When Ag5Cs4O10 in #10 is calculated with r2SCAN meta-GGA, the calculated bandgap is 0.00 eV. We ran PBE+D3(BJ) on a freestanding sheet of WSSe in #164 (layer count 3) and found that its cleavage energy E_cl is 0.60 J/m^2. When a freestanding sheet of berndtite (SnS2) in #164 (layer count 4) is calculated with optB88-vdW, the cleavage energy E_cl is 0.39 J/m^2. When BeCd2Se3 in #119 is calculated with DFT (PBEsol) (remark: doubtful), the static relative permittivity is 10.7. We ran r2SCAN meta-GGA on Ag3LaB2 in #191 and found that its elastic tensor component C33 is 148.8 GPa, its elastic tensor component C44 is 67.34 GPa, its Poisson's ratio (Voigt–Reuss–Hill average) is 0.311, its longitudinal sound velocity v_l (polycrystalline) is 4.680 km s⁻¹, its polycrystalline shear wave velocity is 2.449 km s⁻¹ and its Debye temperature from elastic constants is 323.4 K. Experiment gives C3N3Br3 (Pmmn) a density of 2.015 g/cm³ (293 K). We ran r2SCAN+rVV10 on C3N3Br3 in #15 and found that its D_calc is 3.17 g/cm3, its decomposition energy ΔE_d (compound minus competing phases) is 204 meV atom⁻¹ and its cohesive energy is 4.47 eV per atom. When In2Lu in #191 is calculated with isotropic Eliashberg theory in PBEsol, the superconducting T_c within the isotropic approximation to Eliashberg theory is 0.3 K. We ran DFT (PBE) on Co7Fe4Sc2 in #166 and found that its net magnetic moment μ is 1.49 μB per atom. We ran r2SCAN meta-GGA on Bi2SiO5 in Aem2 and found that its formation enthalpy is -1.97 eV per atom. We ran r2SCAN meta-GGA on Zr5Nb11N4 in P4mm and found that its net magnetic moment μ is 0.00 μB per atom. When CoEu2Si2O7 in #113 is calculated with r2SCANh, the maximum local magnetic moment is 6.80 μ_B, the magnetization is 0.78 T and the energy advantage of parallel spin alignment over the best alternative arrangement is -13 meV per magnetic atom. We ran PET-OMAD-S (machine-learned potential) on Al2InPAs2 in #119 and found that its B_0 is 67 GPa.